First-principles data

rev-vdW-DF2 gives GeSc₂SeTe₃ in R3m a cell volume V (hexagonal axes) of 565.7 Å³, a number of formula units Z of 3 and a volume per atom of 26.94 Å³. r2SCAN meta-GGA gives Ag₂HfS₈Sc₂Zr in C2/m a cell volume V of 614.9 Å³ and a number of formula units Z of 2. rVV10 predicts that BSb in F-43m has a cell volume V of 149.0 Å³, a number of atoms in the cell of 8 and a volume per atom of 18.63 Å³. revPBE+D3(BJ) predicts that InGa3Al2N6 in P3m1 has a cell volume V of 141.0 Å³, a number of atoms in the cell of 12 and a volume per atom of 11.75 Å³. r2SCAN+rVV10 predicts that magnesium mercury telluride (MgHgTe₂) in C2/c has a cell volume V of 504.3 Å³ and a number of formula units Z of 4. r2SCAN meta-GGA predicts that LiGaSe2 in I-42d has a cell volume V (Z = 4) of 373.4 Å³. mBEEF gives rock salt tin telluride in Fm3̄m a cell volume V (8 atoms) of 252.0 Å³ and a volume per atom of 31.51 Å³. rev-vdW-DF2 gives Pb₄SSe₂Te in Pm a cell volume V of 241.3 Å³ and a number of atoms in the cell of 8. r2SCAN meta-GGA gives lanthanum silver antimonide (LaAgSb₂) in P4/nmm a cell volume V of 215.4 Å³, a number of formula units Z of 2 and a volume per atom of 26.93 Å³. r2SCAN meta-GGA gives calcium yttrium carbide (CaY₂C) in R3̄m a cell volume V (hexagonal axes, Z = 6) of 662.9 Å³. r2SCAN meta-GGA predicts that intermetallic LaMgNi₂Ga₂ in P3̄m1 has a cell volume V of 108.1 Å³, a number of atoms in the cell of 6 and a volume per atom of 18.01 Å³. r2SCAN+U+rVV10 gives barium copper fluoride (Ba₂CuF₆) in Cmce a cell volume V of 533.2 Å³ and a number of atoms in the cell of 36.